Simulation summary

Task: estimate the GGA-PBE result for TaSbO5 (I4mm) (remark: doubtful: it includes the strain energy of another functional's geometry).
Answer: formation energy -1.87 eV atom⁻¹

Task: estimate the LDA result for scheelite-type MoBaO4 (at 6 GPa).
Answer: conduction-band effective mass 1.59 m₀

Task: estimate the r²SCAN result for Na7Pd2As (C2/m).
Answer: magnetization M 0.00 μB per atom

Task: estimate the anisotropic Eliashberg theory in r2SCAN result for Rh3H8 (Pm-3m).
Answer: superconducting transition temperature from anisotropic Eliashberg theory with the r2SCAN functional 18.3 K

Task: estimate the r²SCAN result for ordered Hf0.25Ti0.75N (P-6m2).
Answer: volume per atom 10.0 Å3/atom

Task: estimate the HSEsol result for AlSb (F-43m) (+3% uniaxial strain along [110], other dimensions held).
Answer: calculated min. direct gap 1.950 eV
Experiment gives unstrained AlSb (zincblende, F-43m) a smallest direct gap of 2.22 eV.

Q: What does GGA-PBEsol give for 2H-SiC (P6_3mc) (+1.6% (0001) biaxial strain)?
A: The cell length a is 3.127 Å, the unit-cell parameter c is 5.034 Å, the density ρ is 3.124 g/cm^3, the average distance from each atom to its closest neighbor is 1.902 Å, the minimum first-shell distance around C is 1.902 Å and the d_max from C to its first coordination shell is 1.907 Å.
As measured, unstrained SiC (2H wurtzite, P63mc) has a density of 3.2 g/cm³ (single crystal, X-ray density, X-ray diffraction). As measured, unstrained SiC (α, hexagonal, P63mc) has a = 3.082, c = 5.039 Å.

Task: estimate the GGA-PBEsol result for CuPtMo2 (P4mm).
Answer: lowest q = 0 optical phonon frequency ν_opt (minus sign if imaginary) 104.5 cm^-1

Task: estimate the r²SCAN result for CdHg2 (I4/mmm).
Answer: formation energy 0.01 eV atom⁻¹

Q: What does r²SCAN give for Fe2CuLiSe4 (P-42m)?
A: The density ρ is 4.57 g/cm^3 and the atomization energy per atom is 3.70 eV atom⁻¹.

Task: estimate the PET-OMat-S+D3(BJ) (machine-learned potential) result for a neutral Hf interstitial in HfSSe (P2/m) (24-atom cell, from the pure elements).
Answer: ΔEf -1.12 eV

Q: What does GGA-PBE give for rhombohedral LaAlO3 (R-3c)?
A: The calculated bandgap energy is 3.88 eV.
In the lab, it shows a band gap of 5.6 eV (perovskite).